DFT results

Q: What does AM05 give for Na₂O₇Ti₃ in P2₁/m?
A: The unit-cell volume is 290.9 Å³ and the number of atoms in the cell is 24.

Q: What does mBEEF give for Sn2S in P63/mmc?
A: The unit-cell volume is 143.4 Å³ and the number of atoms in the cell is 6.

Q: What does r2SCAN give for Al₂InNSb₂ in Cm?
A: The unit-cell volume (Z = 2) is 275.2 Å³.

Q: What does PBEsol give for AlNbO4 in F-43m?
A: The unit-cell volume is 568.8 Å³ and the number of atoms in the cell is 24.

Task: estimate the PET-OMat-S (machine-learned potential) result for Al₅Cu₃NiPt in Cm.
Answer: unit-cell volume 283.2 Å³, number of formula units Z 2 and volume per atom 14.16 Å³

Task: estimate the r2SCAN result for Y2Si3O9 in P63/mcm.
Answer: unit-cell volume (Z = 2) 373.0 Å³

Q: What does LDA give for tetragonal MoO₄Sr?
A: The unit-cell volume is 329.2 Å³ and the number of atoms in the cell is 24.

Task: estimate the r2SCAN+D3(BJ) result for Pd₃PtS₈ in P3̄m1.
Answer: unit-cell volume 213.3 Å³ and number of atoms in the cell 12

Q: What does r2SCAN give for CdCu₂SSe₃Si in Cm?
A: The unit-cell volume is 344.2 Å³ and the number of formula units Z is 2.

Task: estimate the PBEsol result for MoS₄Sr in I4₁/a.
Answer: unit-cell volume (Z = 4) 602.7 Å³

Q: What does SevenNet-l3i5 (machine-learned potential) give for MnPdCuGe2 in I-4m2?
A: The unit-cell volume (Z = 2) is 162.1 Å³ and the volume per atom is 16.21 Å³.

Q: What does MACE-MPA-0 (machine-learned potential) give for AlCu₂Se₄Tl in C2?
A: The unit-cell volume is 389.4 Å³ and the number of formula units Z is 2.